Compound & Space group & System & Theory & Result \\
\hline
Ag$_2$Cr$_3$NbS$_8$ & C2 & - & DFT (r2SCAN) & hole effective mass along a direction 2° from [10−1] 0.36 m_0; hole mass 22° off the ab-plane normal 0.56 m_0; hole effective mass along [010] 1.7 m_0 \\
Bi$_2$Sn$_3$Sb$_6$ & R3m & 2 GPa & vdW-DF3-opt1 & average DOS within approximately ±0.4 eV of the Fermi level 0.402 states/eV per atom \\
FeCu8 & I4/mmm & - & EAM (force field) & lowest zone-centre optic mode frequency (negative when imaginary) 131.1 cm^-1 \\
K3Sr2Cl7 & I4/mmm & - & r2SCAN+rVV10 & NN Sr–Cl separation 2.77 Å; NN K–Cl separation 2.97 Å \\
Y$_4$PdS$_3$ & Cmmm & - & DFT (r2SCAN) & unscreened intraband plasma energy 3.08 eV; lowest bare plasma energy over all polarisations 2.83 eV; lowest plasmon excitation energy 12.88 eV; solar energy absorption of an opaque layer 50 %; luminous transmittance T$_{lum}$ for a 10 nm thin film 46 %; width of the hyperbolic frequency range 0.00 eV \\
LiSrAlSb$_2$ & P3m1 & - & r2SCAN+rVV10 shifted to the HSE06 gap & theoretical offset of the absorption onset above the band gap 0.44 eV; direct-transition absorption onset at α = 10 × 10⁴ cm⁻¹ 2.19 eV; direct-transition absorption coefficient α(589 nm) 5.0 per μm; η$_{max}$ of an ideal 0.5 μm thick solar cell (direct transitions only) 9.2 % \\
CsO3 & P21/c & - & DFT (r2SCAN) & one-dimensional rms displacement of Cs atoms at 0 K 0.052 Å; one-dimensional rms displacement of O atoms at 0 K 0.090 Å \\
YFePdGe$_2$ & I-4m2 & - & DFT (r2SCAN) & Y 4d orbital occupancy per atom 2.1; Y 4d-band center vs. E$_F$ (occupied states) -2.66 eV; Fe 3d orbital occupancy per atom 6.7; Fe 3d-band center vs. E$_F$ (occupied states) -2.79 eV; Pd 4d orbital occupancy per atom 9.3; Pd 4d-band center vs. E$_F$ (occupied states) -3.85 eV \\